Calculated properties

At the DFT-r2SCAN level, TlCuHgSe2 (No. 62) shows a density ρ of 8.66 g cm⁻³, an energy above the convex hull of competing phases of 35 meV/atom and an atomization energy per atom of 2.58 eV per atom.

According to r²SCAN+rVV10, Ta2BSe2 (No. 166) has a density ρ of 9.90 g cm⁻³, an energy above the convex hull of competing phases of 13 meV/atom, an atomization energy per atom of 6.59 eV per atom and a DOS at the Fermi level of 0.30 per eV per atom.

At the r²SCAN+U level, Rb3Co4O8 (No. 81) shows a density ρ of 3.98 g cm⁻³.

According to DFT-r2SCAN, CaGeP2 (No. 122) has a density ρ of 3.14 g cm⁻³, an energy above the convex hull of competing phases of 88 meV/atom and an atomization energy per atom of 3.82 eV per atom.

At the DFT-r2SCAN level, Li2SrNb2O7 (Cmc21) shows a density ρ of 4.70 g cm⁻³, an energy above the convex hull of competing phases of 6 meV/atom and an atomization energy per atom of 6.06 eV per atom.

At the r²SCAN+rVV10 level, ScMgSbTe (No. 156) shows a density ρ of 5.09 g cm⁻³, an energy above the convex hull of competing phases of 55 meV/atom and an atomization energy per atom of 3.86 eV per atom.

According to DFT-r2SCAN, Mo5B3 (No. 140) (treated as non-magnetic) has a density ρ of 9.05 g cm⁻³, an atomization energy per atom of 6.21 eV per atom and a DOS at the Fermi level of 0.476 per eV per atom.

According to DFT-r2SCAN, NaLuO2 (No. 194) has a density ρ of 7.17 g cm⁻³, an energy above the convex hull of competing phases of 28 meV/atom and an atomization energy per atom of 5.78 eV per atom.

In experiments on ZrO2 (phase not stated), the density is 5.73 g/cm³ (given as specific gravity) and the cohesive energy is 7.573 eV per atom (heats of formation). According to DFT-r2SCAN, anatase-type ZrO2 (I41/amd) has a density ρ of 4.75 g cm⁻³, an energy above the convex hull of competing phases of 48 meV/atom and an atomization energy per atom of 7.48 eV per atom.

At the r²SCAN+U+rVV10 level, Ba4CrO5 (No. 63) shows a density ρ of 5.86 g cm⁻³ and an energy above the convex hull of competing phases of 33 meV/atom.

At the r²SCAN+D4 level, GeSbTe2I (No. 164) shows a density ρ of 5.79 g cm⁻³ and an energy above the convex hull of competing phases of 17 meV/atom.

According to r²SCAN+rVV10, sodium stannite (No. 15) has a density ρ of 4.07 g cm⁻³, an energy above the convex hull of competing phases of 20 meV/atom and an atomization energy per atom of 3.91 eV per atom.

According to DFT-r2SCAN, RbMn2Te2 (No. 69) has a density ρ of 5.06 g cm⁻³, an energy above the convex hull of competing phases of 121 meV/atom, an atomization energy per atom of 3.07 eV per atom and a DOS at the Fermi level of 0.20 per eV per atom.

According to DFT-r2SCAN, NiRh2Ir (No. 99) has a density ρ of 14.48 g cm⁻³, an energy above the convex hull of competing phases of 41 meV/atom, an atomization energy per atom of 5.64 eV per atom and a DOS at the Fermi level of 1.04 per eV per atom.

According to DFT-r2SCAN, KNaMg2H6 (No. 225) has a density ρ of 1.63 g cm⁻³ and an atomization energy per atom of 2.26 eV per atom.

According to DFT-r2SCAN, NbCoBe4 (No. 65) has a density ρ of 5.22 g cm⁻³, an atomization energy per atom of 4.59 eV per atom and a DOS at the Fermi level of 0.40 per eV per atom.

At the DFT-r2SCAN level, YNbC2 (P63/mmc) (no spin) shows a density ρ of 6.34 g cm⁻³, an atomization energy per atom of 6.94 eV per atom and a DOS at the Fermi level of 0.31 per eV per atom.

According to DFT-PBE, Pb2Au3I13 (No. 148) has a density ρ of 2.42 g cm⁻³, an energy above the convex hull of competing phases of 4 meV/atom and an atomization energy per atom of 2.05 eV per atom.

Measurements on As4S4 (realgar, P21/c) find a density of 3.6 g/cm³. At the r²SCAN+D4 level, arsenic monosulfide (No. 15) shows a density ρ of 3.50 g cm⁻³ and an energy above the convex hull of competing phases of -7 meV/atom.

At the DFT-r2SCAN level, TlPuO3 (P4/mbm) shows a density ρ of 10.17 g cm⁻³, an energy above the convex hull of competing phases of 107 meV/atom and an atomization energy per atom of 5.11 eV per atom.

According to DFT-r2SCAN, HfMnCo2H (No. 131) has a density ρ of 9.92 g cm⁻³, an atomization energy per atom of 4.56 eV per atom and a DOS at the Fermi level of 0.20 per eV per atom.

At the DFT-r2SCAN level, Lu3TaO7 (No. 20) shows a density ρ of 9.68 g cm⁻³, an energy above the convex hull of competing phases of 14 meV/atom and an atomization energy per atom of 7.37 eV per atom.

At the DFT-r2SCAN level, Li3Cu (No. 221) shows a density ρ of 2.31 g cm⁻³, an energy above the convex hull of competing phases of 97 meV/atom, an atomization energy per atom of 2.08 eV per atom and a DOS at the Fermi level of 0.33 per eV per atom.

At the DFT-r2SCAN level, Mn4O5 (No. 13) shows a density ρ of 4.88 g cm⁻³, an energy above the convex hull of competing phases of 38 meV/atom and an atomization energy per atom of 5.02 eV per atom.